Computed values

With r2SCAN meta-GGA, we obtain for Sn₃PS₄F₃ in No. 146 a lattice vibrational entropy at 50 K of 67 J/(mol K), a lattice vibrational entropy at 100 K of 152 J/(mol K), a lattice vibrational entropy at 200 K of 283 J/(mol K), a lattice vibrational entropy at 298 K of 376 J/(mol K), a lattice vibrational entropy at 600 K of 556 J/(mol K) and a lattice vibrational entropy at 1000 K of 693 J/(mol K).
Calculations on zircon-type NbBO₄ with r2SCAN meta-GGA yield a lattice vibrational entropy at 50 K of 1.2 J/(mol K), a lattice vibrational entropy at 100 K of 9.0 J/(mol K), a lattice vibrational entropy at 200 K of 36.6 J/(mol K), a lattice vibrational entropy at 298 K of 66.0 J/(mol K), a lattice vibrational entropy at 600 K of 143.4 J/(mol K) and a lattice vibrational entropy at 1000 K of 212.4 J/(mol K).
With r2SCAN meta-GGA, we obtain for La₃NS₃ in No. 62 a lattice vibrational entropy at 50 K of 23.8 J/(mol K), a lattice vibrational entropy at 100 K of 74.9 J/(mol K), a lattice vibrational entropy at 200 K of 161.7 J/(mol K), a lattice vibrational entropy at 298 K of 222.6 J/(mol K), a lattice vibrational entropy at 600 K of 338.8 J/(mol K) and a lattice vibrational entropy at 1000 K of 427.0 J/(mol K).
With r2SCAN+rVV10, we obtain for Mg₃Al₂Se₆ in No. 146 a lattice vibrational entropy at 50 K of 48 J/(mol K), a lattice vibrational entropy at 100 K of 128 J/(mol K), a lattice vibrational entropy at 200 K of 258 J/(mol K), a lattice vibrational entropy at 298 K of 353 J/(mol K), a lattice vibrational entropy at 600 K of 536 J/(mol K) and a lattice vibrational entropy at 1000 K of 673 J/(mol K).
Calculations on La₂MnCuAs₂O₂ in No. 115 with r2SCAN meta-GGA yield a lattice vibrational entropy at 50 K of 30.4 J/(mol K), a lattice vibrational entropy at 100 K of 88.8 J/(mol K), a lattice vibrational entropy at 200 K of 188.0 J/(mol K), a lattice vibrational entropy at 298 K of 257.6 J/(mol K), a lattice vibrational entropy at 600 K of 389.6 J/(mol K) and a lattice vibrational entropy at 1000 K of 490.4 J/(mol K).
With r2SCAN meta-GGA, we obtain for PtF4 in Fdd2 a lattice vibrational entropy at 50 K of 12.5 J/(mol K), a lattice vibrational entropy at 100 K of 36.5 J/(mol K), a lattice vibrational entropy at 200 K of 82.0 J/(mol K), a lattice vibrational entropy at 298 K of 118.0 J/(mol K), a lattice vibrational entropy at 600 K of 194.5 J/(mol K) and a lattice vibrational entropy at 1000 K of 256.0 J/(mol K).
With r2SCAN meta-GGA, we obtain for GdPt₂Si₂ in No. 129 a lattice vibrational entropy at 50 K of 24.5 J/(mol K), a lattice vibrational entropy at 100 K of 65.5 J/(mol K), a lattice vibrational entropy at 200 K of 128.5 J/(mol K), a lattice vibrational entropy at 298 K of 172.5 J/(mol K), a lattice vibrational entropy at 600 K of 255.5 J/(mol K) and a lattice vibrational entropy at 1000 K of 318.5 J/(mol K).
With r2SCAN meta-GGA, we obtain for LiBaBO₃ in No. 14 a lattice vibrational entropy at 50 K of 9.6 J/(mol K), a lattice vibrational entropy at 100 K of 33.6 J/(mol K), a lattice vibrational entropy at 200 K of 79.2 J/(mol K), a lattice vibrational entropy at 298 K of 117.0 J/(mol K), a lattice vibrational entropy at 600 K of 199.2 J/(mol K) and a lattice vibrational entropy at 1000 K of 268.8 J/(mol K).
With r2SCAN meta-GGA, we obtain for CuAuGa₄ in No. 123 a lattice vibrational entropy at 50 K of 33.0 J/(mol K), a lattice vibrational entropy at 100 K of 91.2 J/(mol K), a lattice vibrational entropy at 200 K of 177.6 J/(mol K), a lattice vibrational entropy at 298 K of 234.0 J/(mol K), a lattice vibrational entropy at 600 K of 336.6 J/(mol K) and a lattice vibrational entropy at 1000 K of 412.8 J/(mol K).
With r2SCAN meta-GGA, we obtain for BaSn in No. 63 a lattice vibrational entropy at 50 K of 20.4 J/(mol K), a lattice vibrational entropy at 100 K of 47.2 J/(mol K), a lattice vibrational entropy at 200 K of 79.6 J/(mol K), a lattice vibrational entropy at 298 K of 99.0 J/(mol K), a lattice vibrational entropy at 600 K of 133.6 J/(mol K) and a lattice vibrational entropy at 1000 K of 159.0 J/(mol K).
Calculations on In2Te2Se in Cc with r2SCAN+rVV10 yield a lattice vibrational entropy at 50 K of 48.0 J/(mol K), a lattice vibrational entropy at 100 K of 104.0 J/(mol K), a lattice vibrational entropy at 200 K of 179.5 J/(mol K), a lattice vibrational entropy at 298 K of 226.5 J/(mol K), a lattice vibrational entropy at 600 K of 312.5 J/(mol K) and a lattice vibrational entropy at 1000 K of 376.0 J/(mol K).
With r2SCAN meta-GGA, we obtain for ScTi2N3 in Immm a lattice vibrational entropy at 50 K of 1.2 J/(mol K), a lattice vibrational entropy at 100 K of 12.0 J/(mol K), a lattice vibrational entropy at 200 K of 49.8 J/(mol K), a lattice vibrational entropy at 298 K of 88.8 J/(mol K), a lattice vibrational entropy at 600 K of 177.0 J/(mol K) and a lattice vibrational entropy at 1000 K of 249.6 J/(mol K).
With r2SCAN+rVV10, we obtain for Ag₃TaTe₄ in No. 215 a lattice vibrational entropy at 50 K of 77.6 J/(mol K), a lattice vibrational entropy at 100 K of 166.4 J/(mol K), a lattice vibrational entropy at 200 K of 287.2 J/(mol K), a lattice vibrational entropy at 298 K of 363.2 J/(mol K), a lattice vibrational entropy at 600 K of 500.8 J/(mol K) and a lattice vibrational entropy at 1000 K of 601.6 J/(mol K).
Measurements on Ti3O5 (C2/m) find a standard entropy of 30.9 cal/(mol K) (298 K). Calculations on Ti3O5 in C2/m with r2SCAN+U yield a lattice vibrational entropy at 50 K of 4.8 J/(mol K), a lattice vibrational entropy at 100 K of 24.8 J/(mol K), a lattice vibrational entropy at 200 K of 82.4 J/(mol K), a lattice vibrational entropy at 298 K of 135.2 J/(mol K), a lattice vibrational entropy at 600 K of 254.4 J/(mol K) and a lattice vibrational entropy at 1000 K of 351.2 J/(mol K).
Calculations on Na₆WP₄ in No. 186 with r2SCAN meta-GGA yield a lattice vibrational entropy at 50 K of 32 J/(mol K), a lattice vibrational entropy at 100 K of 112 J/(mol K), a lattice vibrational entropy at 200 K of 252 J/(mol K), a lattice vibrational entropy at 298 K of 350 J/(mol K), a lattice vibrational entropy at 600 K of 534 J/(mol K) and a lattice vibrational entropy at 1000 K of 672 J/(mol K).
Calculations on Mg₈B₅N₁₀I in No. 74 with r2SCAN meta-GGA yield a lattice vibrational entropy at 50 K of 29 J/(mol K), a lattice vibrational entropy at 100 K of 94 J/(mol K), a lattice vibrational entropy at 200 K of 245 J/(mol K), a lattice vibrational entropy at 298 K of 386 J/(mol K), a lattice vibrational entropy at 600 K of 708 J/(mol K) and a lattice vibrational entropy at 1000 K of 982 J/(mol K).
With r2SCAN meta-GGA, we obtain for GeIrS in No. 14 a lattice vibrational entropy at 50 K of 4.8 J/(mol K), a lattice vibrational entropy at 100 K of 20.4 J/(mol K), a lattice vibrational entropy at 200 K of 53.7 J/(mol K), a lattice vibrational entropy at 298 K of 78.9 J/(mol K), a lattice vibrational entropy at 600 K of 128.1 J/(mol K) and a lattice vibrational entropy at 1000 K of 165.6 J/(mol K).
Calculations on BaAgBiS₃ in No. 11 with r2SCAN+rVV10 yield a lattice vibrational entropy at 50 K of 41.4 J/(mol K), a lattice vibrational entropy at 100 K of 100.2 J/(mol K), a lattice vibrational entropy at 200 K of 185.4 J/(mol K), a lattice vibrational entropy at 298 K of 241.2 J/(mol K), a lattice vibrational entropy at 600 K of 343.2 J/(mol K) and a lattice vibrational entropy at 1000 K of 418.8 J/(mol K).
With r2SCAN meta-GGA, we obtain for NaGeO(AsO4) in C2/c a lattice vibrational entropy at 50 K of 5.6 J/(mol K), a lattice vibrational entropy at 100 K of 29.6 J/(mol K), a lattice vibrational entropy at 200 K of 88.8 J/(mol K), a lattice vibrational entropy at 298 K of 140.0 J/(mol K), a lattice vibrational entropy at 600 K of 256.0 J/(mol K) and a lattice vibrational entropy at 1000 K of 351.2 J/(mol K).
In the lab, BaCl2·H2O (Pnma) shows a standard entropy of 40 cal/(mol K) for BaCl2(H2O)1 (298 K). Calculations on BaCl₂·H₂O in No. 62 with r2SCAN meta-GGA yield a lattice vibrational entropy at 50 K of 24.0 J/(mol K), a lattice vibrational entropy at 100 K of 64.2 J/(mol K), a lattice vibrational entropy at 200 K of 126.0 J/(mol K), a lattice vibrational entropy at 298 K of 169.2 J/(mol K), a lattice vibrational entropy at 600 K of 252.6 J/(mol K) and a lattice vibrational entropy at 1000 K of 317.4 J/(mol K).
Calculations on Mn₃InC in No. 221 with r2SCAN meta-GGA yield a lattice vibrational entropy at 50 K of 9.5 J/(mol K), a lattice vibrational entropy at 100 K of 39.5 J/(mol K), a lattice vibrational entropy at 200 K of 95.0 J/(mol K), a lattice vibrational entropy at 298 K of 135.5 J/(mol K), a lattice vibrational entropy at 600 K of 216.0 J/(mol K) and a lattice vibrational entropy at 1000 K of 278.0 J/(mol K).
Calculations on CaAl2Si2 in P-3m1 with r2SCAN meta-GGA yield a lattice vibrational entropy at 50 K of 5.5 J/(mol K), a lattice vibrational entropy at 100 K of 28.5 J/(mol K), a lattice vibrational entropy at 200 K of 80.5 J/(mol K), a lattice vibrational entropy at 298 K of 121.5 J/(mol K), a lattice vibrational entropy at 600 K of 203.0 J/(mol K) and a lattice vibrational entropy at 1000 K of 265.0 J/(mol K).
With r2SCAN meta-GGA, we obtain for LaCuSeS in P21/c a lattice vibrational entropy at 50 K of 19.2 J/(mol K), a lattice vibrational entropy at 100 K of 55.6 J/(mol K), a lattice vibrational entropy at 200 K of 111.6 J/(mol K), a lattice vibrational entropy at 298 K of 148.4 J/(mol K), a lattice vibrational entropy at 600 K of 216.0 J/(mol K) and a lattice vibrational entropy at 1000 K of 266.8 J/(mol K).
Calculations on Hf₃ZrO₈ in No. 1 with r2SCAN meta-GGA yield a lattice vibrational entropy at 50 K of 12 J/(mol K), a lattice vibrational entropy at 100 K of 50 J/(mol K), a lattice vibrational entropy at 200 K of 139 J/(mol K), a lattice vibrational entropy at 298 K of 221 J/(mol K), a lattice vibrational entropy at 600 K of 398 J/(mol K) and a lattice vibrational entropy at 1000 K of 544 J/(mol K).
With r2SCAN meta-GGA, we obtain for Mg₂ZnSb₂ in No. 156 a lattice vibrational entropy at 50 K of 33.0 J/(mol K), a lattice vibrational entropy at 100 K of 82.5 J/(mol K), a lattice vibrational entropy at 200 K of 154.0 J/(mol K), a lattice vibrational entropy at 298 K of 200.5 J/(mol K), a lattice vibrational entropy at 600 K of 286.0 J/(mol K) and a lattice vibrational entropy at 1000 K of 349.0 J/(mol K).
With r2SCAN+U, we obtain for MnPt₃O₆ in No. 65 a lattice vibrational entropy at 50 K of 11 J/(mol K), a lattice vibrational entropy at 100 K of 46 J/(mol K), a lattice vibrational entropy at 200 K of 119 J/(mol K), a lattice vibrational entropy at 298 K of 184 J/(mol K), a lattice vibrational entropy at 600 K of 330 J/(mol K) and a lattice vibrational entropy at 1000 K of 450 J/(mol K).
With r2SCAN meta-GGA, we obtain for RuSi₄P₄ in No. 1 a lattice vibrational entropy at 50 K of 4.5 J/(mol K), a lattice vibrational entropy at 100 K of 29.7 J/(mol K), a lattice vibrational entropy at 200 K of 100.8 J/(mol K), a lattice vibrational entropy at 298 K of 165.6 J/(mol K), a lattice vibrational entropy at 600 K of 305.1 J/(mol K) and a lattice vibrational entropy at 1000 K of 414.9 J/(mol K).
Calculations on Zr₅CuBi₃ in No. 193 with r2SCAN meta-GGA yield a lattice vibrational entropy at 50 K of 41.4 J/(mol K), a lattice vibrational entropy at 100 K of 128.7 J/(mol K), a lattice vibrational entropy at 200 K of 259.2 J/(mol K), a lattice vibrational entropy at 298 K of 343.8 J/(mol K), a lattice vibrational entropy at 600 K of 497.7 J/(mol K) and a lattice vibrational entropy at 1000 K of 612.0 J/(mol K).
Measurements on CaCr2O4 (orthorhombic) find a standard entropy of 121 J/(mol K). Calculations on α-CaCr₂O₄ with r2SCAN+U yield a lattice vibrational entropy at 50 K of 2.8 J/(mol K), a lattice vibrational entropy at 100 K of 16.8 J/(mol K), a lattice vibrational entropy at 200 K of 61.6 J/(mol K), a lattice vibrational entropy at 298 K of 106.4 J/(mol K), a lattice vibrational entropy at 600 K of 209.3 J/(mol K) and a lattice vibrational entropy at 1000 K of 294.0 J/(mol K).
With r2SCAN meta-GGA, we obtain for RhPO₄ in No. 74 a lattice vibrational entropy at 50 K of 3.6 J/(mol K), a lattice vibrational entropy at 100 K of 16.2 J/(mol K), a lattice vibrational entropy at 200 K of 50.4 J/(mol K), a lattice vibrational entropy at 298 K of 83.4 J/(mol K), a lattice vibrational entropy at 600 K of 162.6 J/(mol K) and a lattice vibrational entropy at 1000 K of 231.6 J/(mol K).
In the lab, AgGaTe2 (I-42d) shows a standard entropy of 186.8 J/(mol K) (298 K, EMF). Calculations on AgGaTe₂ in No. 160 with r2SCAN+rVV10 yield a lattice vibrational entropy at 50 K of 42.8 J/(mol K), a lattice vibrational entropy at 100 K of 88.4 J/(mol K), a lattice vibrational entropy at 200 K of 148.8 J/(mol K), a lattice vibrational entropy at 298 K of 186.8 J/(mol K), a lattice vibrational entropy at 600 K of 255.6 J/(mol K) and a lattice vibrational entropy at 1000 K of 306.4 J/(mol K).
Calculations on CaAuBi in No. 216 with r2SCAN+rVV10 yield a lattice vibrational entropy at 50 K of 25.8 J/(mol K), a lattice vibrational entropy at 100 K of 60.0 J/(mol K), a lattice vibrational entropy at 200 K of 105.6 J/(mol K), a lattice vibrational entropy at 298 K of 134.4 J/(mol K), a lattice vibrational entropy at 600 K of 185.7 J/(mol K) and a lattice vibrational entropy at 1000 K of 223.8 J/(mol K).